First-principles data

PdGeO4 (No. 12), N-for-O substitution, site multiplicity 4, Wyckoff letter i, coordinates 0.39, 0, 0.14 / HSE / acceptor ionization energy (0/-) 2.10 eV / acceptor level (0/-) below Ec 1.01 eV
Si2(CN2)N2 (No. 41), Al-for-C substitution / DD-RSH-CAM / donor level (+/0) above Ev 2.42 eV / donor ionization energy (+/0) 5.05 eV / acceptor ionization energy (0/-) 3.14 eV / acceptor level (0/-) below Ec 4.32 eV
cubic Y2O3 (No. 206), oxygen divacancy / HSE (remark: at or just beyond a band edge in HSE06) / transition level (-/3-) above Ev 5.68 eV / transition level (-/3-) below Ec -0.02 eV
baddeleyite-type HfO2, Nb-for-Hf substitution adjacent to a Hf vacancy defect / HSE (remark: Nb_Hf–v_Hf(-4) may not be converged; Nb_Hf–v_Hf(-5) may not be converged; Nb_Hf–v_Hf can rearrange into a lower defect; at or just beyond a band edge in HSE06) / transition level (4-/5-) above Ev 5.72 eV / transition level (4-/5-) below Ec -0.03 eV
cubic GaAs, Te-for-As substitution adjacent to a H interstitial / r²SCAN / transition level (2+/0) above Ev 0.13 eV
Ca5Al2Sb6 (Pbam), Sn on Sb's site, site 4h at 0.02 0.4 0.5 / r²SCAN+rVV10 with HSE06 band edges / acceptor ionization energy (0/-) 0.28 eV / acceptor level (0/-) below Ec 0.35 eV
cubic Sc2O3, F-for-O substitution adjacent to a Zr-for-Sc substitution / PBE0 / double donor level (2+/+) above Ev 5.11 eV / donor level (+/0) above Ev 5.17 eV / acceptor ionization energy (0/-) 5.89 eV / double acceptor level (-/2-) above Ev 5.92 eV
melt-quenched amorphous In–O (40 at.% In and 60 at.% O), In vacancy defect, mean value for the sites sampled / r²SCAN (remark: the same calculation in HSE06 failed its lab check; a learned potential made the glass) / double acceptor level (-/2-) above Ev 1.23 eV / triple acceptor level (2-/3-) above Ev 0.78 eV / transition level (-/3-) above Ev 1.01 eV